PET-MAD-S 1.6 (machine-learned potential) run on TiWN (P4/nmm) finished: lowest zone-center optical phonon frequency (negative if imaginary) = 77.00 cm^-1
PBEsol run on trigonal MoSi3C4 (P3m1) finished: lowest zone-center optical phonon frequency (negative if imaginary) = 113.1 cm^-1
PET-MAD-S 1.6 (machine-learned potential) run on AuAg2In (P-3m1) finished: lowest zone-center optical phonon frequency (negative if imaginary) = 52.46 cm^-1
PBEsol run on cubic AuCo3 (Pm-3m) finished: lowest zone-center optical phonon frequency (negative if imaginary) = 98.92 cm^-1
PBEsol run on orthorhombic PbSr2O3 (Immm) finished: lowest zone-center optical phonon frequency (negative if imaginary) = -158.7 cm^-1
PET-OMAD-S (machine-learned potential) run on gamma AlTi, biaxial ε_∥ = +1.5%, (001) plane finished: lowest zone-center optical phonon frequency (negative if imaginary) = 271.7 cm^-1
PBE run on trigonal In3P2Sb (P3m1) finished: lowest zone-center optical phonon frequency (negative if imaginary) = 32.62 cm^-1
r2SCAN run on tetragonal PtRhRu2 (I4/mmm) finished: lowest zone-center optical phonon frequency (negative if imaginary) = 152.3 cm^-1
MACE-MPA-0 (machine-learned potential) run on tetragonal AlRuN2 (P-4m2) (remark: doubtful: it relaxed to a cell whose proportions differ from the given one's by over 8%) finished: lowest zone-center optical phonon frequency (negative if imaginary) = 82.87 cm^-1
PBEsol run on tetragonal ordered PtGe0.5Si0.5 (P4mm) finished: lowest zone-center optical phonon frequency (negative if imaginary) = 82.87 cm^-1, phonon-limited basal-plane resistivity at room temperature = 12.36 μΩ·cm, phonon resistivity ρ_ph parallel to c at room temperature = 12.41 μΩ·cm, electron-phonon interaction constant lambda = 0.205, mean free path of electrons at room temperature = 18.53 nm
PET-OMat-S (machine-learned potential) run on tetragonal CuRhTi2 (P4mm) finished: lowest zone-center optical phonon frequency (negative if imaginary) = 144.2 cm^-1
PBE run on ScInN2 (P4/mmm) finished: lowest zone-center optical phonon frequency (negative if imaginary) = 147.6 cm^-1